Calculated properties

We ran r2SCAN+rVV10 on the BAsO4(100)/InGaP2(112) [zincblende (110)] interface and found that its work of separation per unit area is 0.56 J/m^2, its minimum atom–atom distance between film and substrate is 1.57 Å and its interface dipole barrier is 0.63 eV.

We ran r2SCAN meta-GGA on KNaNbOF5 in P4/nmm, #129 and found that its constant-volume specific heat capacity at 298 K is 0.716 J g⁻¹ K⁻¹.

We ran r2SCAN meta-GGA on In2AlN3 in Cmc21 and found that its ΔHf is -0.60 eV atom⁻¹.

We ran r2SCAN+U on AcVAsO6 in P312, #149 and found that its As 4s electron count per atom (filled states) is 0.7, its band center ε_4s − E_VBM of occupied As states is -9.97 eV, its As 4p electron count per atom (filled states) is 1.1, its band center ε_4p − E_VBM of occupied As states is -6.51 eV, its O 2p electron count per atom (filled states) is 4.8 and its band center ε_2p − E_VBM of occupied O states is -3.66 eV.